DFT results

Q: What does r2SCAN+U give for ilmenite-type zinc metatitanate (space group R-3) (temperature: 300)?
A: The lattice thermal conductivity along the c axis at room temperature (BTE, r2SCAN+U) is 5.56 W/(m K) and the relative increase in r²SCAN+U κ_ph at room temperature with isotope scattering switched off is 0.86 %.